- stannite Cu2HgSiTe4 (No. 121): DFT (LDA) unit cell volume (Z = 2) 432.5 Å³
- TiInC (No. 11): DFT-r2SCAN unit cell volume 746.9 Å³, number of formula units Z 16, volume per atom 15.56 Å³
- SnF2 (No. 92): PET-OMat-S (machine-learned potential) unit cell volume (12 atoms) 232.8 Å³
- cubic perovskite PbZrO3: DFT-PBE unit cell volume 72.94 Å³, number of formula units Z 1
- BaK2S2 (No. 164): DFT-PBEsol cell volume 158.3 Å³, number of atoms in the cell 5
- GaAlAsSb (Pmm2): PBE+D3(BJ) unit-cell volume (4 atoms) 104.0 Å³, volume per atom 26.00 Å³
- ZrTaGe2Si2 (No. 5): SevenNet-0 (machine-learned potential) conventional cell volume (Z = 2) 197.3 Å³, volume per atom 16.44 Å³
- KNa2NpCl6 (R3): r2SCAN+rVV10 cell volume (hexagonal axes) 846.3 Å³, number of atoms in the cell 30, volume per atom 28.21 Å³
- TiAg2Sb (No. 123): HISS volume of the unit cell 73.79 Å³, number of formula units Z 1, volume per atom 18.45 Å³
- Cu8Sn (I4/mmm): DFT-PBEsol volume of the unit cell (18 atoms) 223.6 Å³
- CaPdAl2 (No. 63): DFT-r2SCAN cell volume V 320.0 Å³, number of atoms in the cell 16
- Pd3Ni3Ag2AuSn6 (No. 146): DFT-r2SCAN volume of the unit cell (hexagonal axes) 813.7 Å³, number of atoms in the cell 45